{"compound": "LaMg4", "space_group": "I4/m", "method": "DFT-r2SCAN", "La 5d electron count per atom (filled states)": 3.4, "occupied La 5d band center relative to the Fermi level [eV]": -1.38, "La 4f electron count per atom (filled states)": 0.1, "occupied La 4f band center relative to the Fermi level [eV]": -0.82}
{"compound": "La2Cu2O5", "space_group": "P42/m", "method": "r2SCAN+U", "ΔHf [eV/atom]": -2.45}
{"compound": "Ca2Al2SiO7", "space_group": "P21", "system": "at 300 K", "method": "DFT-r2SCAN", "phonon frequency below which 50% of the heat is carried [1/cm]": 87, "phonon frequency below which 90% of the heat is carried [1/cm]": 393}
{"compound": "Ba3RuO5", "space_group": "C2/m", "method": "DFT-r2SCAN", "remark": "the magnetic order is undecided", "net magnetic moment μ [μ_B/atom]": 0.22}
{"compound": "Na2GeMoN4", "space_group": "I-4", "system": "-0.8% uniaxial strain along [001]", "method": "M06", "calculated minimum direct band gap [eV]": 3.983}
{"compound": "MnPtNi2", "space_group": "P4/mmm", "method": "HSE03", "N(E) within ~0.2 eV of EF [states/eV per atom]": 0.296, "DOS spin polarization near EF [%]": -40.22, "maximum local spin moment [Bohr magnetons]": 4.032}
{"compound": "LiTa3O8", "space_group": "C2/c", "system": "Ta on Li's site", "method": "DD-RSH-CAM", "(3+/4+) transition level above the valence band [eV]": 4.54, "(3+/4+) transition level below the conduction band [eV]": 1.67, "(2+/3+) triple donor level above the valence band [eV]": 4.98, "(2+/3+) triple donor level below the conduction band [eV]": 1.23}
{"compound": "Co4In4Sn2BiSb", "space_group": "Pm", "method": "DFT-PBEsol", "volume [Å³ per atom]": 19.5}
{"compound": "YAg2BiSe4", "space_group": "P2/m", "method": "DFT-r2SCAN", "E_above_hull [meV/atom]": 25, "E_coh [eV/atom]": 3.63, "crystallographic density Dx [g cm⁻³]": 7.02, "formation energy per atom including spin-orbit coupling [eV/atom]": -0.817}
{"compound": "Cu2MgSiS4", "space_group": "I-42m", "method": "DFT-r2SCAN", "effective LO phonon energy ħω_LO [meV]": 47}
{"compound": "Fe2BP3O12", "space_group": "P6_3/m", "method": "r2SCAN+U", "ΔHf [eV/atom]": -2.33}
{"compound": "C14H15N5S2", "space_group": "P-1", "method": "r2SCAN+rVV10", "average Bader volume of C [Å³]": 9.9, "average Bader volume of H [Å³]": 6.2, "average Bader volume of N [Å³]": 14.1, "average Bader volume of S [Å³]": 28.4}
{"compound": "Li2BaCaBi2", "space_group": "C2/m", "method": "DFT-PBEsol", "compression modulus [GPa]": 33}
{"compound": "RbZn4As3", "space_group": "P4/mmm", "system": "calculated at 300 K", "method": "DFT-r2SCAN", "phonon frequency below which 50% of the heat is carried [1/cm]": 44, "phonon frequency below which 90% of the heat is carried [1/cm]": 95}
{"compound": "NbOF3", "space_group": "P-1", "method": "r2SCAN+rVV10", "E_above_hull [meV/atom]": 71, "E_coh [eV/atom]": 5.67, "crystallographic density Dx [g cm⁻³]": 3.32}
{"compound": "NiP4O11(100) surface", "space_group": "P2_1/c", "system": "outermost layer O, subsurface P, from the bulk band edges", "method": "DFT-HSE06", "surface ionization potential [eV]": 9.58}
{"compound": "amorphous zinc gallium oxide (Ga/(Zn+Ga) = 0.2)", "method": "r2SCAN+rVV10", "remark": "a learned potential made the glass", "vibrational specific heat (harmonic, T = 100 K) [J g⁻¹ K⁻¹]": 0.236, "vibrational specific heat (harmonic, T = 150 K) [J g⁻¹ K⁻¹]": 0.332, "vibrational specific heat (harmonic, T = 200 K) [J g⁻¹ K⁻¹]": 0.404, "vibrational specific heat (harmonic, T = 250 K) [J g⁻¹ K⁻¹]": 0.457, "vibrational specific heat (harmonic, T = 300 K) [J g⁻¹ K⁻¹]": 0.495, "vibrational specific heat (harmonic, T = 400 K) [J g⁻¹ K⁻¹]": 0.542}
{"compound": "Ba2Mg8Mn3Rh6Pd6", "space_group": "R-3m", "method": "r2SCAN+rVV10", "remark": "the magnetic order is undecided", "site magnetic moment (max.) [Bohr magnetons]": 3.91, "spontaneous magnetization [T]": 0.13, "Fermi-level spin polarization magnitude [%]": 12, "energetic preference for ferromagnetism over the lowest-lying alternative ordering [meV per magnetic atom]": -10.7}
{"compound": "C3S2", "space_group": "Cmce", "system": "P = 2 GPa", "method": "DFT (LDA)", "softest optical mode frequency at q = 0 (negative if unstable) [1/cm]": 43.58}
{"compound": "AgZnInSe3", "space_group": "Cm", "system": "Al on the Zn site, growth conditions most conducive to defect formation", "method": "r2SCAN+rVV10 with HSE06 band edges", "E_form (EF at midgap) [eV]": 0.21}
{"compound": "K2TeO3", "space_group": "P-3", "system": "H interstitial defect, growth conditions most conducive to defect formation", "method": "r2SCAN with HSE06 band edges", "formation energy E_f of the defect with charge +1 for a Fermi level at the top of the valence band [eV]": -1.36, "formation energy E_f of the defect with charge 0 for a Fermi level at the top of the valence band [eV]": 1.03, "formation energy E_f of the defect with charge -1 for a Fermi level at the top of the valence band [eV]": 5.13}
{"compound": "Y6BiSe3S2", "space_group": "C2/m", "method": "DFT-r2SCAN", "volume-normalised absorption cross-section of a small spherical particle in water over 400–700 nm [μm²/μm³]": 30, "volume-normalised absorption cross-section of a small spherical particle in water over 700–1350 nm [μm²/μm³]": 11}
{"compound": "KGdW2O8", "space_group": "C2/c", "method": "r2SCAN+U", "shear modulus G [GPa]": 45, "Young's modulus E [GPa]": 117}
{"compound": "Ni3FeSe4(111) surface", "space_group": "P-43m", "method": "DFT-r2SCAN", "surface energy [J/m²]": 0.51}